Computed values

Task: estimate the r2SCAN shifted to the HSE06 gap result for Hg2ZnS3 (P3m1, no. 156).
Answer: ordinary refractive index at 589 nm 2.70 and refractive index for 589 nm light polarised parallel to the c-axis 2.90